First-principles data

Crystal; Space group; Functional; Hyperbolic window width [eV]; Average interband dielectric loss factor ε″ over the 800–2500 nm band
MgGa2Al2; C2/c; r2SCAN meta-GGA; 0.00; 108
Y4Pd2O; P2_1/m; r2SCAN meta-GGA; 0.00; 33
Ag2PSe4; Cmcm; r2SCAN meta-GGA; 0.80; 3.3
NiSn; P6/mmm; r2SCAN meta-GGA; 0.00; 34
SrIrSn2; P21/m; r2SCAN meta-GGA; 0.00; 26
RbPtSi; Cmce; r2SCAN meta-GGA; 0.22; 22
SnSb11; P3m1; r²SCAN+rVV10; 0.00; 55
Sc8PSe3S4; R-3m; r2SCAN meta-GGA; 0.00; 23
Ag2GaS3; Imm2; r2SCAN meta-GGA; 0.17; 11
CaLaGa2; P4/mmm; r2SCAN meta-GGA; 0.00; 28
La2PdCuZn4; Amm2; r2SCAN meta-GGA; 0.00; 38
Sc2Au4Zn5; Fmmm; r2SCAN meta-GGA; 0.00; 52
AuIn6Bi2; P2/m; r²SCAN+rVV10; 0.00; 55
Ca3Rh2As4; C2/m; r2SCAN meta-GGA; 0.02; 28
Y6SbAs2Se3; C2/m; r²SCAN+rVV10; 0.00; 5.4
Mg2TiZn6; P6/mmm; r2SCAN meta-GGA; 0.00; 48
Ca3Au2In4; C2/m; r2SCAN meta-GGA; 0.00; 28
Mg8Ru; I4/mmm; r2SCAN meta-GGA; 0.00; 48
Rh7SnBi2Te2; C2/m; r2SCAN meta-GGA; 0.00; 40
Zr5Pd; P4/mmm; r2SCAN meta-GGA; 0.00; 49
CrFe2PtN; P4/mmm; r2SCAN meta-GGA; 0.00; 41
CaIrZnSi2; I-4m2; r2SCAN meta-GGA; 0.00; 32
CaPd2In7; I4/mmm; r2SCAN meta-GGA; 0.00; 46
La2CuAl; Imm2; r2SCAN meta-GGA; 0.00; 44